Q: What does r²SCAN with HSE06 band edges give for a S-site vacancy (V_S) in BiGa2S4 (space group No. 126)?
A: The emission width at 300 K (electron capture at charge +2) is 0.57 eV.